First-principles data

ScTl [#123] was studied in r²SCAN, where its bulk modulus B0 equals 70 GPa.

Within PET-MAD-S 1.6 (machine-learned potential), MgSe₃TeZn₃ [#6] is found to have a bulk modulus B0 of 53 GPa.